Simulation summary

| Compound | Symmetry | Theory | Result |
|---|---|---|---|
| CaO6WZr | P312 | BEEF-vdW | conventional cell volume 126.3 Å³; number of atoms in the cell 9 |
| KMgP | P4/nmm | r²SCAN | conventional cell volume (6 atoms) 148.9 Å³; volume per atom 24.82 Å³ |
| Ga3ScSe2Te4 | R3m | rVV10 | conventional cell volume (hexagonal axes) 813.8 Å³; number of atoms in the cell 30 |
| ordered In0.5Ga0.5N | Cm | GGA-PBEsol | conventional cell volume 213.2 Å³; number of atoms in the cell 16 |
| ScInGaN3 | Cm | MACE-MPA-0 (machine-learned potential) | conventional cell volume 336.3 Å³; number of formula units Z 4 |
| YAlSi3 | Imma | GGA-PBEsol | conventional cell volume 339.2 Å³; number of formula units Z 4; volume per atom 16.96 Å³ |
| EuNNi2Si2 | I4/mmm | r²SCAN | conventional cell volume (12 atoms) 168.4 Å³ |
| SSeSi | Cc | PET-OMat-S (machine-learned potential) | conventional cell volume 307.3 Å³; number of atoms in the cell 12 |